Q: What does DFT-HSE06 give for β-SnB4O7?
A: The magnetic moment is 0.00 μB per formula unit.

Task: estimate the DFT-r2SCAN result for MgPd(CN)2 in R-3m.
Answer: magnetic moment per formula unit 0.00 μB

Task: estimate the DFT-r2SCAN result for MnW3Co8 in #115 (remark: another spin order may be lower).
Answer: total spin moment per formula unit 17.74 μB

Q: What does DFT-r2SCAN give for Sn7GeO16 in Immm?
A: The magnetic moment per formula unit is 0.00 μB.